When tetragonal Co4Ge6Zn (I-42m) is calculated with DFT (r2SCAN), the Co–Ge nearest-neighbor distance is 2.28 angstrom and the Co–Zn nearest-neighbor distance is 2.77 angstrom.
We ran DFT (r2SCAN) on Y5AlSe4 (I4/m) and found that its Y–Al nearest-neighbor distance is 2.88 angstrom and its Y–Se nearest-neighbor distance is 2.90 angstrom.
When tetragonal Cu4Pd5Pt (P4/mmm) is calculated with DFT (r2SCAN), the Pd–Cu nearest-neighbor distance is 2.61 angstrom and the Pt–Pt nearest-neighbor distance is 2.76 angstrom.
When rhombohedral Br6KSbTl2 (R3) is calculated with r2SCAN+rVV10, the Sb–Br nearest-neighbor distance is 2.78 angstrom, the K–Br nearest-neighbor distance is 3.13 angstrom and the Tl–Br nearest-neighbor distance is 3.30 angstrom.
We ran DFT (r2SCAN) on monoclinic CaMoO4 (C2/m) and found that its Mo–O nearest-neighbor distance is 1.74 angstrom and its Ca–O nearest-neighbor distance is 2.26 angstrom.
When orthorhombic AsBa2HgP (Cmc2_1) is calculated with r2SCAN+rVV10, the Hg–P nearest-neighbor distance is 2.66 angstrom, the Hg–As nearest-neighbor distance is 2.89 angstrom and the Ba–P nearest-neighbor distance is 3.13 angstrom.
We ran DFT (r2SCAN) on vuagnatite (AlCaHO5Si) and found that its H–O nearest-neighbor distance is 1.02 angstrom, its Si–O nearest-neighbor distance is 1.62 angstrom, its Al–O nearest-neighbor distance is 1.84 angstrom and its Ca–O nearest-neighbor distance is 2.32 angstrom.
When orthorhombic Hf3In2Ti3 (Pmmm) is calculated with DFT (r2SCAN), the Hf–Ti nearest-neighbor distance is 2.97 angstrom, the Ti–In nearest-neighbor distance is 3.00 angstrom and the Hf–In nearest-neighbor distance is 3.06 angstrom.
We ran DFT (r2SCAN) on LiY4ZnAl2 (R-3m) and found that its Y–Zn nearest-neighbor distance is 3.06 angstrom, its Y–Al nearest-neighbor distance is 3.08 angstrom and its Li–Y nearest-neighbor distance is 3.17 angstrom.
We ran r2SCAN+rVV10 on trigonal MnTe4Ti (P-3m1) and found that its Mn–Te nearest-neighbor distance is 2.69 angstrom and its Ti–Te nearest-neighbor distance is 2.77 angstrom.
We ran DFT (r2SCAN) on trigonal As2P2Ti3Zr (P3m1) and found that its Ti–P nearest-neighbor distance is 2.44 angstrom, its Zr–P nearest-neighbor distance is 2.58 angstrom and its Ti–As nearest-neighbor distance is 2.64 angstrom.
We ran DFT (r2SCAN) on trigonal Ba3MgO9Rh2 (P-3m1) and found that its Rh–O nearest-neighbor distance is 1.92 angstrom, its Mg–O nearest-neighbor distance is 2.09 angstrom and its Ba–O nearest-neighbor distance is 2.84 angstrom.
We ran r2SCAN+rVV10 on monoclinic NaPaRbS3 (P2_1/m) and found that its Pa–S nearest-neighbor distance is 2.60 angstrom, its Na–S nearest-neighbor distance is 2.80 angstrom and its Rb–S nearest-neighbor distance is 3.18 angstrom.
When Ni6IrZn5 (Immm) is calculated with DFT (r2SCAN), the Ni–Zn nearest-neighbor distance is 2.48 angstrom and the Ni–Ir nearest-neighbor distance is 2.54 angstrom.
When BaLa (P4/nmm) is calculated with DFT (r2SCAN), the La–La nearest-neighbor distance is 3.76 angstrom and the Ba–Ba nearest-neighbor distance is 4.10 angstrom.
We ran DFT (r2SCAN) on monoclinic Ca2Co2Ge2N (C2/m) and found that its Co–N nearest-neighbor distance is 1.77 angstrom, its Co–Ge nearest-neighbor distance is 2.37 angstrom and its Ca–N nearest-neighbor distance is 2.56 angstrom.
We ran DFT (r2SCAN) on orthorhombic Co2TeY6 (Immm) and found that its Co–Co nearest-neighbor distance is 2.22 angstrom, its Y–Co nearest-neighbor distance is 2.71 angstrom and its Y–Te nearest-neighbor distance is 3.08 angstrom.
We ran r2SCAN+rVV10 on trigonal Br6CaMgSr (P-31c) and found that its Mg–Br nearest-neighbor distance is 2.68 angstrom, its Ca–Br nearest-neighbor distance is 2.87 angstrom and its Sr–Br nearest-neighbor distance is 3.05 angstrom.
We ran DFT (r2SCAN) on Ti6PtGa5 (Immm) and found that its Pt–Ga nearest-neighbor distance is 2.74 angstrom and its Ti–Ga nearest-neighbor distance is 2.77 angstrom.
When Cu3Au6Ga2 (P-1) is calculated with DFT (r2SCAN), the Cu–Ga nearest-neighbor distance is 2.57 angstrom and the Au–Ga nearest-neighbor distance is 2.61 angstrom.
We ran r2SCAN+U on triclinic Fe3Mg3O16P4 (P1) and found that its P–O nearest-neighbor distance is 1.53 angstrom, its Mg–O nearest-neighbor distance is 1.97 angstrom and its Fe–O nearest-neighbor distance is 1.99 angstrom.
When orthorhombic Ir3RhSi2 (Pmc2_1) is calculated with DFT (r2SCAN), the Ir–Si nearest-neighbor distance is 2.40 angstrom and the Rh–Si nearest-neighbor distance is 2.47 angstrom.
We ran r2SCAN+rVV10 on monoclinic As3BiLa6Te2 (C2/m) and found that its La–As nearest-neighbor distance is 3.06 angstrom, its La–Bi nearest-neighbor distance is 3.26 angstrom and its La–Te nearest-neighbor distance is 3.27 angstrom.
When K2AgRuBr6 (R-3m) is calculated with r2SCAN+rVV10, the Ru–Br nearest-neighbor distance is 2.52 angstrom, the Ag–Br nearest-neighbor distance is 2.76 angstrom and the K–Br nearest-neighbor distance is 3.48 angstrom.
We ran DFT (r2SCAN) on tetragonal Ga2Pd7Sn (I4/mmm) and found that its Pd–Ga nearest-neighbor distance is 2.51 angstrom, its Pd–Pd nearest-neighbor distance is 2.81 angstrom and its Pd–Sn nearest-neighbor distance is 2.81 angstrom.
When monoclinic BaIn2Rh2 (C2/m) is calculated with DFT (r2SCAN), the Rh–Rh nearest-neighbor distance is 2.65 angstrom, the Rh–In nearest-neighbor distance is 2.68 angstrom and the Ba–Rh nearest-neighbor distance is 3.15 angstrom.
When orthorhombic LiN7P4 (Pmn2_1) is calculated with DFT (r2SCAN), the P–N nearest-neighbor distance is 1.56 angstrom and the Li–N nearest-neighbor distance is 2.04 angstrom.
We ran r2SCAN+rVV10 on monoclinic In5Se8Tl (C2/m) and found that its In–Se nearest-neighbor distance is 2.54 angstrom and its Tl–Se nearest-neighbor distance is 3.32 angstrom.
We ran DFT (r2SCAN) on TlUVO6 (C2) and found that its V–O nearest-neighbor distance is 1.70 angstrom, its U–O nearest-neighbor distance is 1.80 angstrom and its Tl–O nearest-neighbor distance is 2.85 angstrom.
When monoclinic At3Sc2 (C2/m) is calculated with r2SCAN+rVV10, the Sc–At nearest-neighbor distance is 2.94 angstrom and the Sc–Sc nearest-neighbor distance is 3.03 angstrom.
When triclinic DyPSSe3 (P-1) is calculated with r2SCAN+rVV10, the P–S nearest-neighbor distance is 2.07 angstrom, the P–Se nearest-neighbor distance is 2.16 angstrom and the Dy–S nearest-neighbor distance is 2.80 angstrom.
We ran DFT (r2SCAN) on rhombohedral CaMg2O6W (R3) and found that its W–O nearest-neighbor distance is 1.89 angstrom, its Mg–O nearest-neighbor distance is 1.98 angstrom and its Ca–O nearest-neighbor distance is 2.23 angstrom.